r2SCAN predicts that GaCr$_{4}$ (I4/m) has a cell volume V of 132.6 Å³ and a number of formula units Z of 2.
r2SCAN gives scheelite-type NaO$_{4}$I (I4$_{1}$/a) a unit cell volume (Z = 4) of 330.7 Å³.
SevenNet-0 (machine-learned potential) predicts that Zr$_{2}$ScN$_{3}$ (P$\bar{3}$m1) has a unit cell volume of 72.02 Å³ and a number of atoms in the cell of 6.
r2SCAN predicts that InCdBa$_{2}$ (Fm$\bar{3}$m) has a unit cell volume of 613.4 Å³ and a number of formula units Z of 4.
r2SCAN predicts that Al$_{9}$Ta$_{2}$W (Fmmm) has a cell volume of 737.8 Å³ and a number of formula units Z of 4.
r2SCAN gives Pd$_{3}$RuGe$_{2}$Si$_{2}$ (P4mm) a volume of the conventional unit cell (Z = 1) of 117.0 Å³.
PET-OMat-S (machine-learned potential) predicts that Ni$_{3}$RuN (C2/m) has a volume of the conventional unit cell of 215.5 Å³, a number of atoms in the cell of 20 and a volume per atom of 10.77 Å³.
r2SCAN gives Al$_{4}$As$_{3}$Sb (I2$_{1}$2$_{1}$2$_{1}$) a volume of the conventional unit cell (32 atoms) of 780.9 Å³.